{"compound": "MoVC₂", "space_group": "P3̄m1", "method": "DFT (PBEsol)", "elastic Debye temperature [K]": 813.1}
{"compound": "WC-type VN", "expt.": "VN (B1, Fm-3m): Debye temperature = 420 K (calorimetric, computed per mole of metal atoms, not per mole of all atoms, low-temperature specific heat)", "method": "DFT (PBE)", "elastic Debye temperature [K]": 1028}
{"compound": "KInSe₂", "space_group": "I4/mcm", "method": "DFT-LDA", "elastic Debye temperature [K]": 203.8}
{"compound": "AgAl₃", "space_group": "I4/mmm", "method": "DFT (r2SCAN)", "elastic Debye temperature [K]": 330.0}
{"compound": "Rb4BrF3", "space_group": "Pm-3m", "method": "PET-OMAD-S (machine-learned potential)", "elastic Debye temperature [K]": 196.3}
{"compound": "CaPbHfTiO₆", "space_group": "Pm", "method": "DFT (PBEsol)", "elastic Debye temperature [K]": 360.6}
{"compound": "BaMg₂As₂", "space_group": "C2/m", "method": "DFT (PBEsol)", "elastic Debye temperature [K]": 318.1}
{"compound": "wulfenite (PbMoO₄)", "expt.": "Debye temperature = 190 K (scheelite, from elastic constants)", "method": "DFT (PBEsol)", "elastic Debye temperature [K]": 267.9}
{"compound": "3C-Ag", "expt.": "Debye temperature = 225 K (fcc)", "method": "DFT (PBEsol)", "remark": "doubtful", "elastic Debye temperature [K]": 238.8}